DFT results

According to r2SCAN, Au$_{3}$AlSn (space group No. 12) has a hyperbolic spectral bandwidth Δ(ħω) of 0.00 eV and an absorptive part ε$_{2}$ of the interband dielectric function averaged from 800 to 2500 nm of 56.

At the r2SCAN level, CaY$_{2}$Ag$_{3}$ (space group No. 123) shows a hyperbolic spectral bandwidth Δ(ħω) of 0.00 eV and an absorptive part ε$_{2}$ of the interband dielectric function averaged from 800 to 2500 nm of 25.